Simulation summary

HSE06 predicts that CuInHfSe₂S (Cmcm) has a calculated electronic band gap of 1.16 eV.